DFT results

Li2RuIn (F-43m) by HSE -> conventional cell volume (Z = 4) 243.9 Å³, volume per atom 15.24 Å³
cubic GaTiO3 (Pm-3m) by revPBE -> unit cell volume (Z = 1) 59.12 Å³
cubic LuF3 (Pm-3m) by WC -> cell volume 77.61 Å³, number of formula units Z 1
trigonal Cs3Ag2UBr9 (P-3m1) by r2SCAN+U -> unit cell volume (15 atoms) 548.7 Å³
TlGaSSe (P63mc) by PET-OMat-S+D3(BJ) (machine-learned potential) -> volume of the unit cell (Z = 2) 205.1 Å³
α-CdSO4 by LDA -> conventional cell volume 139.2 Å³, number of atoms in the cell 12
CdGa2Te4 (P-42m) by PET-MAD-S 1.6 (machine-learned potential) -> conventional cell volume 228.8 Å³, number of formula units Z 1
tetragonal LaLuY2O6 (I-42m) by GGA-PBEsol -> cell volume (20 atoms) 288.5 Å³, volume per atom 14.42 Å³
monoclinic Gd5Pd2O12 (C2/m) by r²SCAN -> conventional cell volume 516.4 Å³, number of formula units Z 2
MgLaGa2 (P4/mmm) by optPBE-vdW -> conventional cell volume (4 atoms) 95.51 Å³, volume per atom 23.88 Å³
rhombohedral Nb2W2O11 (R-3m) by HSE06+D3 -> volume of the conventional unit cell (hexagonal axes) 703.0 Å³, number of formula units Z 3, volume per atom 15.62 Å³
BiSb3Se2Te4 (Cm) by PBE+D3(BJ) -> unit-cell volume 604.2 Å³, number of formula units Z 2
rhombohedral Ag2Ga2SSe3 (R3m) by LDA -> volume of the unit cell (hexagonal axes) 516.9 Å³, number of formula units Z 3
cubic ordered Ge0.5Si0.5O2 (F-43m) by GGA-PBE (remark: doubtful) -> volume of the conventional unit cell (24 atoms) 470.6 Å³, volume per atom 19.61 Å³
monoclinic Er2WO6 (P2/c) by r²SCAN -> unit cell volume (36 atoms) 434.9 Å³
cubic HfS2 (Fm-3m) by optB88-vdW -> unit cell volume (Z = 4) 241.4 Å³, volume per atom 20.12 Å³